Simulation summary

Within HSE06, nitrogen on the oxygen site (N_O) in scheelite-type hafnium germanate (remark: further charges may be stable) is found to have a zero phonon line (electron capture at charge 0) of 3.92 eV, a relaxation energy (electron capture at charge 0) of 1.47 eV, a mean phonon energy (electron capture at charge 0) of 53 meV, a lower bound on the Huang Rhys factor (electron capture at charge 0) of 27.6, a classical barrier to nonradiative capture (electron capture at charge 0) of 1.02 eV and an emission peak if radiative (electron capture at charge 0) of 2.45 eV.
Within HSE06, Cs4GeSe4 (P42/nmc) is found to have a calculated band gap of 3.0 eV.
Li2RhGa (F-43m) (under biaxial strain of -1.2% in the (001) plane) was studied in PBEsol, where its lowest optical phonon at the zone centre (negative if imaginary) equals 182.0 cm⁻¹.
Within HSE06, C14H18F4I2N2S2 (P-1) is found to have a calculated least direct gap of 4.31 eV, a calculated band gap with spin-orbit coupling of 4.24 eV and a calculated least direct gap with spin-orbit coupling of 4.32 eV.
Within derived from AMSET without the carriers' screening of phonons (r2SCAN's bands fitted to HSE06's, with spin-orbit coupling), and from the phonons' Boltzmann equation (r2SCAN), Cu2BeSnTe4 (I-4) is found to have a peak figure of merit with holes at 600 K for the lattice scaled from 300 K of 0.442.
VPtSi (Pnma) was studied in r2SCAN, where its sizes of spin moments (with spin-orbit coupling, V) equals 1.94 μB.
Cu2HgGeSe2S2 (C2) was studied in HSE06 with spin–orbit coupling, where its electron effective mass equals 0.11 m_e.
Within r2SCAN, of the electrons alone, at long wavelengths, ferroelectric LiNbO3 (R3c) is found to have a birefringence of 0.060 and a refractive index of 2.213. In the lab, LiNbO3 (R3c) shows a size of the birefringence of 0.09 (single crystal, at 589 nm) and a refractive index of 2.2 (average index).
YZnGa (P63mc) (at 12 GPa) was studied in PET-OMAD-S (machine-learned potential), where its lowest optical phonon at the zone centre (negative if imaginary) equals 133.8 cm⁻¹.
Zr10RhSnSb4 (I422) was studied in r2SCAN, where its quadrupole coupling size (Sb) equals 161 MHz and its highest NQR line (Sb) equals 43.9 MHz.
Within r2SCAN+rVV10 shifted to the HSE06 gap, SrLaAuTe2S (Cmcm) is found to have a calculated onset above band gap of 0.33 eV, an onset of direct absorption at 10 per μm of 2.44 eV, a direct absorption at 589 nm of 4.1 per μm and an efficiency of an ideal solar cell 0.5 μm thick by direct absorption of 25.0 %.
LaZn2Al2 (I4/mmm) was studied in r2SCAN, where its field gradient Vzz (La) equals 6.21 ×10²¹ V/m², its field gradient's asymmetry (La) equals 0.00, its quadrupole coupling size (La) equals 30.9 MHz, its highest NQR line (La) equals 6.63 MHz, its field gradient Vzz (Zn) equals 0.11 ×10²¹ V/m² and its field gradient's asymmetry (Zn) equals 0.00.
Within r2SCAN, MnCo3B4 (Pm) is found to have an elastic constant (C44) of 180 GPa, an elastic constant (C55) of 135 GPa, an elastic constant (C66) of 194 GPa, an elastic constant (C15) of 8.2 GPa, an elastic constant (C25) of 9.8 GPa and an elastic constant (C35) of 7.3 GPa.
a film of Ag2BaGeS4(100) [I-42m] on Ag2BaSnS4(010) [I222] was studied in r2SCAN+rVV10, where its work of separation equals 0.938 J/m², its shortest distance across equals 2.74 Å and its interface dipole equals -0.0810 eV.
Nitrogen on the fluorine site (N_F) in SrCaNF (R3m) was studied in r2SCAN with HSE06 band edges (remark: further charges may be stable), where its zero phonon line (electron capture at charge -1) equals 1.55 eV, its relaxation energy (electron capture at charge -1) equals 0.58 eV, its mean phonon energy (electron capture at charge -1) equals 45 meV, its lower bound on the Huang Rhys factor (electron capture at charge -1) equals 12.9, its classical barrier to nonradiative capture (electron capture at charge -1) equals 0.40 eV and its emission peak if radiative (electron capture at charge -1) equals 0.96 eV.
Within r2SCAN, Ti4CuGaN2 (P-6m2) is found to have a lattice constant a of 2.984 Å, a lattice constant c of 13.11 Å, a density of 5.793 g/cm³, a mean distance to the nearest neighbour of 2.239 Å and a shortest distance between two atoms of 2.073 Å.
barytocalcite barium calcium carbonate (at T = 300 K) was studied in r2SCAN, where its cubic forces at classical thermal displacements percent of harmonic equals 13.
Y6GeS4 (Cmcm) was studied in r2SCAN, where its volume equals 23 Å³/atom.
Scandium on the indium site (Sc_In) in 3R-silver indium oxide (sublattice concentration 1/7) was studied in r2SCAN, where its substitution energy equals -4.8 eV.
Sr2Rh4GaGe3 (P-4m2) was studied in r2SCAN, where its shear modulus equals 42.7 GPa, its Young's modulus equals 114 GPa, its Poisson ratio equals 0.34, its density equals 7.76 g/cm³, its hydrostatic bulk modulus equals 116 GPa and its universal anisotropy index equals 0.24.
The oxygen self-interstitial (O_i) in potassium orthostannate (P-1) was studied in HSE06, where its transition level above valence band (+1/0) equals 0.37 eV, its transition level below conduction band (+1/0) equals 3.64 eV, its transition level above valence band (0/-1) equals 2.62 eV, its transition level below conduction band (0/-1) equals 1.38 eV, its transition level above valence band (-1/-2) equals 3.42 eV and its transition level below conduction band (-1/-2) equals 0.59 eV.
Mn8N (I4/mmm) was studied in r2SCAN, where its log moment slope with log volume equals 0.67 and its hydrostatic bulk modulus equals 86.9 GPa.
Within r2SCAN+U, iron(III) vanadate-II is found to have a rms displacement along one axis at 298 K (Fe) of 0.074 Å, a rms displacement along one axis at 298 K (V) of 0.066 Å and a rms displacement along one axis at 298 K (O) of 0.085 Å.
Within r2SCAN+rVV10, Ag2SnSbSe4 (I4/mmm) is found to have a reflectance (450 nm) of 53 %, a reflectance (550 nm) of 56 %, a reflectance (633 nm) of 58 % and a reflectance (650 nm) of 59 %.